Computed values

HISS run on Sr₂SiSe₅ (No. 8) finished: volume = 28.4 Å³/atom
r²SCAN run on (110)-oriented ZrBiAgS₄ surface (No. 74), top layer a half-occupied layer of Ag, then S, from the bulk band edges finished: surface ionization energy = 5.43 eV
r²SCAN run on HfFe4Zn (F-43m) finished: nearest neighbours (Fe–Fe) = 2.42 Å, nearest neighbours (Fe–Zn) = 2.85 Å, nearest neighbours (Hf–Fe) = 2.85 Å
r2SCAN+rVV10 run on Sn5AsTe4 (I4/mmm) finished: resistivity times mean free path along worst axis = 44.2 ×10⁻¹⁶ Ω m²
r²SCAN run on BiPt₅Pd₂ (No. 55) finished: field gradient Vzz (Pd) = -3.87 ×10²¹ V/m², field gradient's asymmetry (Pd) = 0.55, quadrupole coupling size (Pd) = 61.8 MHz, highest NQR line (Pd) = 17.6 MHz, field gradient Vzz (Bi) = -11.4 ×10²¹ V/m², field gradient's asymmetry (Bi) = 0.88
r²SCAN run on InSeO₃F (No. 11) finished: nearest neighbours (Se–O) = 1.68 Å, nearest neighbours (In–F) = 2.10 Å
PBEsol run on NaCuF3 (Pnma), (100) surface, 11.1 Å film (remark: doubtful) finished: surface energy = 0.37 J/m2
r2SCAN+rVV10 run on cubic ScPtSb(110)/cubic KCl(100) stack, fit 3 finished: work of separation = 0.553 J/m², shortest distance across = 2.62 Å, interface dipole = 1.89 eV
HSE06+SOC run on MgBa₂B₂S₆ (No. 12), hole carriers finished: highest power factor over relaxation time (300 K) = 12 ×10¹⁰ W/(m K² s), highest power factor over relaxation time (600 K) = 28 ×10¹⁰ W/(m K² s), highest power factor over relaxation time (900 K) = 42 ×10¹⁰ W/(m K² s)
r²SCAN run on K3PdRh3O8 (R-3m) finished: calculated least direct gap = 0.86 eV
r2SCAN, with a core hole run on NbAlLi₂O₄ (No. 194), element: O finished: mean O 1s binding energy with a core hole = 530.88 eV, range of the O 1s binding energies over the sites = 0.14 eV
r2SCAN+rVV10 with HSE06 band edges run on BaGeSiS₄ (No. 11), Si vacancy, growth conditions most conducive to defect formation finished: formation energy with Fermi level at valence band top (charge +2) = 1.18 eV, formation energy with Fermi level at valence band top (charge +1) = 1.75 eV, formation energy with Fermi level at valence band top (charge 0) = 2.40 eV, formation energy with Fermi level at valence band top (charge -1) = 4.33 eV, formation energy with Fermi level at valence band top (charge -2) = 5.94 eV, formation energy with Fermi level at valence band top (charge -3) = 8.73 eV
r2SCAN+rVV10 run on OsO2Br2 (I4/mmm) finished: volume = 20.6 Å³/atom
r2SCAN+U+rVV10 run on Fe₂ZnRbBr₈ (No. 12) finished: calculated band gap = 0.00 eV
r²SCAN run on Zn₂Pt₉W (No. 123) finished: unscreened plasma energy of free electrons = 3.51 eV, least unscreened plasma energy over polarisations = 2.60 eV, plasmonic quality −ε1/ε2 at 633 nm = 0.11, sunlight absorbed by an opaque piece = 35 %, daylight through a 10 nm film = 12 %, width of hyperbolic range = 0.00 eV
rev-vdW-DF2 run on Ge₃PbC₆ (No. 160) finished: volume = 12.1 Å³/atom
r2SCAN+U run on FeZnBi₂O₆ (No. 146) finished: elastic constant (C15) = 1.2 GPa
r²SCAN run on LiPbPO4 (Pna21) finished: shear modulus = 30.6 GPa, Young's modulus = 76.3 GPa, Poisson ratio = 0.25, density = 5.57 g/cm³, hydrostatic bulk modulus = 49.4 GPa, universal anisotropy index = 0.27
r2SCAN+U run on (010)-oriented Mo₂FeAgO₈ surface (No. 13) finished: surface energy = 0.38 J/m2
r2SCAN+rVV10 run on Sr2CaSe3 (P-3m1), at 300 K finished: median free path (heat carriers) = 31 nm, median speed (heat carriers) = 2.1 km/s, median lifetime (heat carriers) = 14 ps
r2SCAN+rVV10 and r2SCAN run on NaKSe (No. 62) finished: electron Frohlich coupling = 1.76, electron polaron binding = 42 meV, electron polaron mass = 0.36 m_e, hole Frohlich coupling = 4.48, hole polaron binding = 113 meV, mean longitudinal polar phonon = 24 meV
HSE06 run on Mg2CdO3 (P-3m1) finished: calculated least direct gap = 3.83 eV, calculated band gap with spin-orbit coupling = 3.67 eV, density = 5.49 g/cm³, energy above competing phases = 55 meV/atom
r²SCAN run on SnZn₂PtSr (No. 44) finished: colour CIELAB (L*) = 86, colour CIELAB (a*) = -1, colour CIELAB (b*) = 8, colour CIELAB (C*) = 8
PET-OMat-S (machine-learned potential) run on CuAgAl2S2Te2 (P1) finished: volume = 24.4 Å³/atom